First-principles data

Task: estimate the r2SCAN result for murdochite-type MnNi<sub>6</sub>O<sub>8</sub>.
Answer: average spin moment m<sub>s</sub> per Ni site including the moments it induces 1.85 Bohr magnetons and average spin moment m<sub>s</sub> per Mn site including the moments it induces 2.93 Bohr magnetons

Q: What does r2SCAN+U give for MoSn<sub>2</sub>O<sub>6</sub> (P4<sub>2</sub>/mnm)?
A: The average spin moment m<sub>s</sub> per Mo site including the moments it induces is 2 Bohr magnetons.

Task: estimate the r2SCAN result for FeOF (Pmn21).
Answer: average spin moment m<sub>s</sub> per Fe site including the moments it induces 4.68 Bohr magnetons

Q: What does r2SCAN+U give for RbEuAsS3 (P21/c)?
A: The average spin moment m<sub>s</sub> per Eu site including the moments it induces is 6.98 Bohr magnetons.

Task: estimate the r2SCAN result for hexagonal gadolinium(III) oxide.
Answer: average spin moment m<sub>s</sub> per Gd site including the moments it induces 7 Bohr magnetons

Task: estimate the r2SCAN result for RhFeSe<sub>2</sub> (P-4m2).
Answer: average spin moment m<sub>s</sub> per Fe site including the moments it induces 3.02 Bohr magnetons

Q: What does r2SCAN give for TlCoHfS3 (P21/m) (remark: With all its spins parallel, the crystal lies 30 meV per spin above this order in r2SCAN, which is far less than in the model. So its spins don't follow the model, and none of these values can be relied on)?
A: The average spin moment m<sub>s</sub> per Co site including the moments it induces is 1.8 Bohr magnetons.

Q: What does r2SCAN+rVV10 give for C<sub>24</sub>H<sub>18</sub>Cl<sub>4</sub>Mn<sub>2</sub>N<sub>12</sub> (P-1)?
A: The average spin moment m<sub>s</sub> per Mn site including the moments it induces is 5 Bohr magnetons.

Q: What does r2SCAN give for cubic OsBaO<sub>3</sub>?
A: The average spin moment m<sub>s</sub> per Os site including the moments it induces is 1.76 Bohr magnetons.

Task: estimate the r2SCAN result for PtRhV<sub>2</sub> (P4/mmm) (remark: The state that began with all its spins parallel has lost its moments, and lies 12 meV per spin above this order in r2SCAN, which is far less than parallel spins do in the model. So its spins don't follow the model, and none of these values can be relied on).
Answer: average spin moment m<sub>s</sub> per V site including the moments it induces 0.77 Bohr magnetons

Task: estimate the r2SCAN+rVV10 result for GdLiCs<sub>2</sub>Br<sub>6</sub> (Fm-3m).
Answer: average spin moment m<sub>s</sub> per Gd site including the moments it induces 7 Bohr magnetons

Q: What does r2SCAN+U give for NiGeB<sub>2</sub>O<sub>6</sub> (R-3)?
A: The average spin moment m<sub>s</sub> per Ni site including the moments it induces is 2 Bohr magnetons.

Q: What does r2SCAN give for IrRh<sub>2</sub>O<sub>6</sub> (P4<sub>2</sub>/mnm)?
A: The average spin moment m<sub>s</sub> per Ir site including the moments it induces is 0.40 Bohr magnetons.

Q: What does r2SCAN give for V₆PdAl (Pm3̄) (remark: The state that began with all its spins parallel has moments of quite other sizes, and lies 8.0 meV per spin above this order in r2SCAN, which is far less than in the model. So its spins don't follow the model, and none of these values can be relied on)?
A: The average spin moment m<sub>s</sub> per V site including the moments it induces is 0.97 Bohr magnetons.

Task: estimate the r2SCAN result for PtMnS<sub>4</sub> (C2/m).
Answer: average spin moment m<sub>s</sub> per Mn site including the moments it induces 2.98 Bohr magnetons

Task: estimate the r2SCAN result for LaGdS3 (Pnma).
Answer: average spin moment m<sub>s</sub> per Gd site including the moments it induces 7 Bohr magnetons